Simulation summary

r2SCAN predicts that Ga2ZnLa8 (space group C2/m) has a unit cell volume (Z = 2) of 677.8 Å³.
PBEsol gives ScInN2 (space group R-3m) a unit cell volume (hexagonal axes) of 142.1 Å³ and a number of formula units Z of 3.
r2SCAN predicts that CaZrN2 (space group R-3m) has a unit cell volume (hexagonal axes, Z = 3) of 159.3 Å³.
MACE-MPA-0 (machine-learned potential) predicts that MgSr3O4 (space group Pm-3m) has a unit cell volume (Z = 1) of 128.7 Å³.